Calculated properties

* Ag2F6Pt (P-3m1, no. 164): GGA-PBE conventional cell volume (9 atoms) 126.3 Å³
* As4GaIn3 (I4/mmm, no. 139): r²SCAN unit cell volume 353.2 Å³, number of formula units Z 2, volume per atom 22.07 Å³
* Hf2TaAu (P4/mmm): r²SCAN unit cell volume (Z = 1) 78.64 Å³, volume per atom 19.66 Å³
* AsF4 (P1, no. 1): r2SCAN+D3(BJ) unit cell volume (10 atoms) 136.1 Å³, volume per atom 13.61 Å³
* In5Sn (C2/m, no. 12): SevenNet-l3i5 (machine-learned potential) conventional cell volume (Z = 2) 332.2 Å³
* InNa3 (I4/mmm, no. 139): MACE-MPA-0 (machine-learned potential) (remark: doubtful: it relaxed to a cell whose proportions differ from the given one's by over 8%) unit cell volume (8 atoms) 241.2 Å³
* C2K2MgO6 (Cm, no. 8): PBE0 volume of the unit cell (22 atoms) 295.9 Å³, volume per atom 13.45 Å³
* O4RuTl (Imma, no. 74): r²SCAN unit-cell volume (24 atoms) 308.2 Å³
* rocksalt MgTe: MACE-MPA-0+D3(BJ) (machine-learned potential) volume of the unit cell 203.1 Å³, number of formula units Z 4
* CrFeK2O9V2 (P21/m, no. 11): r²SCAN unit cell volume 530.4 Å³, number of formula units Z 2
* Pt8SbSi7Ti8 (F-43m, no. 216): GGA-PBEsol volume of the unit cell (96 atoms) 1630 Å³
* AgCuGeTe4Zn (I-4, no. 82): r2SCAN+rVV10 conventional cell volume (Z = 2) 452.8 Å³